Calculations on the 121Sb Mössbauer spectrum of tetragonal KRh2SbP in I4mm with r2SCAN yield a δ(Sb) relative to InSb of 0.16 mm/s, a Sb Mössbauer quadrupole coupling constant e²qQ of 6.19 mm/s, a principal EFG component Vzz at the Sb site of -14.1 ×10²¹ V/m² and an antimony electric field gradient (EFG) asymmetry parameter of 0.00.
With r2SCAN, we obtain for the (010) surface plane of orthorhombic Al2GaP2As in Imm2 (3.9 Å slab) a surface electron affinity (EA) of 3.57 eV.
With r²SCAN with HSE06 band edges, we obtain for diamond-cubic Ge in Fd-3m a p-type pinning level above the valence band edge of -1.67 eV and an EC − EF at the n-type dopability limit of -0.43 eV.
Calculations on Ti13Sn3 in Amm2 with r2SCAN yield a calculated E_gap of 0.00 eV.
With r2SCAN, we obtain for tetragonal TlCu4S3 in P4/mmm a shear elastic modulus of 18.0 GPa, a modulus of elasticity of 48.7 GPa, a Poisson ratio (ν) of 0.35, a crystallographic density Dx of 6.58 g/cc, a modulus of hydrostatic compression of 55.7 GPa and an A^U of 0.60.
With r²SCAN+rVV10, we obtain for monoclinic CsLi3At4 in Pm an average volume per atom of 39.1 Å³/atom.
With r2SCAN, we obtain for SmLuS3 in Cmcm (remark: 4f levels left out) an energy above the hull (EAH) of 0.0 meV/atom and a crystallographic density Dx of 6.21 g/cc.
With HSE06, we obtain for the Sr-Sn pair (SrHf–SnHf) in monoclinic hafnia in P21/c (remark: some electrons of Sn_Hf–Sr_Hf(-4) may be the host's own) a magnetic moment (q = -4) of 0 μ_B.
With r²SCAN+rVV10, we obtain for tetragonal WO3(001) with a cubic ScRh3(100) overlayer a d_min (film–substrate) of 2.10 Å and a dipole potential step across the interface of -1.49 eV.
With r²SCAN+rVV10, we obtain for Si29As40Te31 glass (at.%) (remark: a learned potential made the glass) a dens. of 4.447 g/cc, a modulus of elasticity of 30.1 GPa, an average coordination number Z of 2.99, an average bond distance of 2.486 Å and a formation energy relative to the pure elements of 0.0564 eV/atom.
With HSE06, we obtain for hexagonal dihafnium sulfide in P63/mmc (under biaxial strain of -2.4% in the (10-10) plane) (remark: without LO-TO splitting) a highest optical phonon frequency at Γ of 345 cm-1.
Calculations on trigonal HfNbSe2Te2 in P-3m1 with HSE06 yield a calculated E_gap of 0.00 eV.
With DD-RSH-CAM, we obtain for a K interstitial defect (K_i) in β-gallium(III) oxide a donor level (+/0) above Ev of 5.70 eV and a donor level (+/0) below Ec of 0.03 eV.
With HSE06 + SOC, we obtain for trigonal Cd2TeSe in P3m1 a Seebeck tensor component Saa at 600 K without doping of -259 uV/K, a Seebeck tensor component Saa at 900 K without doping of -196 uV/K, a thermoelectric power of the undoped crystal parallel to the c axis at 600 K of -707 uV/K and a thermoelectric power of the undoped crystal parallel to the c axis at 900 K of -499 uV/K.
Calculations on Cu10Si3 in P63/m with r2SCAN yield a L* of 83, a redness (a*) of -2, a CIE b* of 10 and a C*ab of 11.
With r2SCAN, we obtain for CsTlZrF6 in P312 an E_form of -3.38 eV/atom.
With r2SCAN, we obtain for YRh2GeSi in I4mm a K0 of 154 GPa.
Calculations on hexagonal ScOsGe in P-62m with r2SCAN yield a shear elastic modulus of 100 GPa, a modulus of elasticity of 254 GPa, a Poisson ratio (ν) of 0.26, a crystallographic density Dx of 10.6 g/cc, a modulus of hydrostatic compression of 175 GPa and an A^U of 0.80.
With HSE06 with spin-orbit coupling where it matters, over all directions, we obtain for HgP4 in R-3m an electron band mass of 0.09 m_0.
Calculations on CClN in Pmmn with PBEsol+D3(BJ) yield an electron band mass of 0.91 m_0.
Calculations on tetragonal RaSr2CoO5 in I4/mcm with r²SCAN+U (remark: One compound that might be among its lowest competing phases, Ra8Co7O21 (structure by analogy, space group Fdd2, with 72 atoms in its primitive cell), went uncalculated, so the energy above the hull may be too low) yield an energy above the hull (EAH) of 0.0 meV/atom.
With HSE06, we obtain for orthorhombic EuAl3CmO7 in Cmm2 a calculated E_gap of 1.70 eV.
With rev-vdW-DF2, we obtain for trigonal Ti2VSnSe8 in P3m1 a density of states within about 0.4 eV of the Fermi energy of 0.470 states/eV per atom, a spin polarization near the Fermi level of 32.80 % and a maximum atom-resolved spin moment of 1.229 μ_B.
With r2SCAN, we obtain for Sc4Ni3Rh in Pmmm an unscreened Drude plasma energy of 5.74 eV, a smallest eigenvalue of the unscreened plasma frequency tensor of 5.18 eV, a position of the lowest plasmon resonance of 12.98 eV, a localized surface plasmon resonance quality factor −ε1/ε2 at 633 nm of 0.31, a solar absorptivity of the opaque material of 41 % and a T_lum (film thickness 10 nm) of 50 %.
Calculations on monoclinic Sr2CaSbO6 in P21/c with r2SCAN yield a resistivity–mean free path product along the worst axis of 157 ×10⁻¹⁶ Ω m² and a spin polarization of the current of -100 %.
Calculations on rhombohedral AlGeTe in R-3m (at a temperature of 300 K) with r²SCAN+rVV10 yield a median phonon MFP for thermal transport of 98 nm, a median vg of heat-carrying phonons of 2.0 km s⁻¹ and a median lifetime of the phonons responsible for heat conduction of 50 ps.
Calculations on monoclinic K3LiHf2Te6 in C2/m with r²SCAN+rVV10 yield an energy above the hull (EAH) of 0.0 meV/atom, an energy of cohesion of 3.89 eV/atom, a crystallographic density Dx of 5.41 g/cc and a formation enthalpy with spin-orbit coupling of -1.155 eV/atom.
Calculations on orthorhombic La2SiO4Se in Pbcm with r2SCAN yield a largest phonon frequency in the Brillouin zone of 973 cm-1, a highest Γ-point LO phonon wavenumber of 966 cm-1, a mean phonon frequency of 351 cm-1, a Debye temperature from the mean phonon frequency of 673 K, a widest gap in the phonon density of states of 248 cm-1 and a ZPVE of 65.2 meV/atom.
Calculations on orthorhombic Rb2TeOF4 in Cmcm with r2SCAN yield a hole effective mass along the c axis of 19 m_0, a hole effective mass along a of 20 m_0 and an effective hole mass parallel to b of 49 m_0.
With r²SCAN + SOC, we obtain for electrons in Bi6SeO12 in R-3 a highest power factor normalised by the relaxation time at 300 K of 10 ×10¹⁰ W/(m K² s), a highest power factor normalised by the relaxation time at 600 K of 18 ×10¹⁰ W/(m K² s) and a highest power factor normalised by the relaxation time at 900 K of 20 ×10¹⁰ W/(m K² s).
With HSE06, we obtain for Cl substituting for O (ClO) in monoclinic strontium gallate in P21/c (4e site (0.15, 0.24, 0.08)) a transition level (+/-) above Ev of 4.30 eV and a transition level (+/-) below Ec of 0.64 eV.
Calculations on cubic CaAu2In in Fm-3m with r2SCAN yield a partial DOS of Ca 3d states at EF per eV and Ca atom of 0.31, a partial DOS of Au 5d states at EF per eV and Au atom of 0.068, a partial DOS of In 5s states at EF per eV and In atom of 0.080 and a partial DOS of In 5p states at EF per eV and In atom of 0.61.